Task: estimate the DFT (r2SCAN) result for Mn4Ni15Zn in P4/mmm.
Answer: ρλ along the worst axis 13.7 ×10⁻¹⁶ Ω m² and spin polarization of the current 49 %